Crystal & Space group & Case & Theory & Mean surface energy [J/m²] & Mean tensile surface stress averaged over directions [N/m] \\
\hline
Sr$_{5}$V$_{3}$O$_{12}$(O$_{2}$) & P6$_{3}$/m & (10-10) face, SrO$_{2}$ (out of Sr$_{2}$O$_{2}$) termination above O and, on the other side, Sr (out of Sr$_{2}$O$_{2}$) termination above O & r2SCAN meta-GGA & 0.85 & 0.0 \\
Cu$_{2}$ZnSiTe$_{3}$S(11-1) slab & Cm & Cu termination above Te and, on the other side, Te termination above Si & r2SCAN meta-GGA & 0.45 & 0.3 \\